First-principles data

| formula | space group | system | method | remark | highest Γ-point phonon frequency [1/cm] |
|---|---|---|---|---|---|
| Ba2Cd2Au4ZnCu | C222 | at the lattice parameters of Ba2Cd2Au4ZnAg | DFT (PBEsol) | without LO-TO splitting | 138 |
| C14H24N2NiO15P4 | C2/c | at 1 GPa | r2SCAN+rVV10 | without LO-TO splitting | 3402 |